DFT results

r2SCAN run on Hf2TiMoN2 [Amm2] finished: conventional cell volume = 164.6 Å³, number of atoms in the cell = 12, volume per atom = 13.72 Å³
WC run on CrNiSn [F-43m] (remark: not the ground state) finished: conventional cell volume (Z = 4) = 193.0 Å³
r2SCAN run on Ba3BO3P [P6_3/mmc] finished: conventional cell volume (16 atoms) = 358.7 Å³, volume per atom = 22.42 Å³
r²SCAN+rVV10 run on Rb2PtC2 [P-3m1] finished: conventional cell volume (Z = 1) = 128.2 Å³
r²SCAN+rVV10 run on Fr3PaS4 (francium protactinium sulfide) [Cmmm] finished: conventional cell volume (16 atoms) = 584.5 Å³
r2SCAN run on V-Al compound V4Al3 [I4/mmm] finished: conventional cell volume (14 atoms) = 198.5 Å³
PBEsol run on SnGe5C6 [Cm] finished: conventional cell volume = 303.2 Å³, number of atoms in the cell = 24
EAM (force field) run on W-Cu compound W3Cu [P2/m] finished: conventional cell volume = 123.2 Å³, number of atoms in the cell = 8
r2SCAN run on Sc-Pd-Ga compound Sc2Pd9Ga [P4/mmm] finished: conventional cell volume = 184.2 Å³, number of atoms in the cell = 12, volume per atom = 15.35 Å³
PET-OMat-S (machine-learned potential) run on Cs2TiBrICl4 [I4mm] finished: conventional cell volume = 654.6 Å³, number of formula units Z = 2, volume per atom = 36.37 Å³
r2SCAN run on hexagonal MnTmO3 [P6_3cm] finished: conventional cell volume (30 atoms) = 356.7 Å³
r2SCAN run on Na2Pd3Pt3GeSi3 [Cm] finished: conventional cell volume (24 atoms) = 404.6 Å³
revPBE run on thiospinel Cr2ZnS4 finished: conventional cell volume = 1029 Å³, number of atoms in the cell = 56
r2SCAN run on Zr2SnC MAX phase [P63/mmc] finished: conventional cell volume (Z = 2) = 144.6 Å³
HSEsol run on dimorphite (As4S3) [Pnma] finished: conventional cell volume = 761.6 Å³, number of atoms in the cell = 28
MACE-MPA-0 (machine-learned potential) run on Ti-Nb-Mn compound TiNbMn4 [P-3m1] finished: conventional cell volume (Z = 2) = 154.8 Å³
PBEsol run on Ta-Nb-Ru-Cu compound Ta2NbRu2Cu [P4mm] finished: conventional cell volume = 91.90 Å³, number of formula units Z = 1
Stillinger-Weber (force field) run on HgCdSSe [P3m1] finished: conventional cell volume = 105.7 Å³, number of formula units Z = 1
r2SCAN run on LiSr2ScSi2 (lithium strontium scandium silicide) [Pmc2_1] finished: conventional cell volume = 308.5 Å³, number of atoms in the cell = 12, volume per atom = 25.71 Å³
PBEsol run on Ni-Pd-Cu-Sn compound NiPd7Cu4Sn4 [P-43m] finished: conventional cell volume (Z = 1) = 237.9 Å³
MACE-MPA-0 (machine-learned potential) run on Ba2NbPbO6 [Amm2] finished: conventional cell volume = 337.5 Å³, number of atoms in the cell = 20, volume per atom = 16.87 Å³
r2SCAN run on Mg-In compound MgIn [C2/m] finished: conventional cell volume (8 atoms) = 185.2 Å³
r²SCAN+rVV10 run on galena (PbS) finished: conventional cell volume = 209.8 Å³, number of atoms in the cell = 8
PET-MAD-S 1.6+D3(BJ) (machine-learned potential) run on InGaAlAs3 (indium gallium aluminum arsenide) [P3m1] finished: conventional cell volume (6 atoms) = 145.8 Å³
r2SCAN run on SrPd2Si2 [P4/nmm] finished: conventional cell volume (10 atoms) = 185.3 Å³
LDA run on Ag3Ca3As2P [P-62m] finished: conventional cell volume (Z = 1) = 175.8 Å³
PBEsol run on rock-salt CrN [Fm-3m] (remark: not the ground state) finished: conventional cell volume = 66.83 Å³, number of atoms in the cell = 8
MACE-MPA-0 (machine-learned potential) run on BiSbO4 [Cmmm] finished: conventional cell volume (12 atoms) = 176.9 Å³, volume per atom = 14.74 Å³
PBE run on PbZrO3 (lead zirconium oxide) [Amm2] finished: conventional cell volume = 150.3 Å³, number of formula units Z = 2
r2SCAN run on Li4Zr9N12 (lithium zirconium nitride) [C2/m] finished: conventional cell volume = 588.5 Å³, number of atoms in the cell = 50, volume per atom = 11.77 Å³
PET-OMat-S (machine-learned potential) run on Te [Pm-3m] finished: conventional cell volume (1 atom) = 32.86 Å³
r2SCAN run on Zn4TeSSe2 [P1] finished: conventional cell volume = 372.6 Å³, number of atoms in the cell = 16, volume per atom = 23.29 Å³